DFT results

* Cu2STe [P4mm], sheet, 2 layers: r2SCAN+D3(BJ) cleaving energy 0.7 J/m²